DFT results

Formula & Space group & Method & Formation energy from the elements [eV per atom] \\
\hline
monoclinic WB$_{2}$O$_{6}$ & C2/m, #12 & r2SCAN+rVV10 & -2.3 \\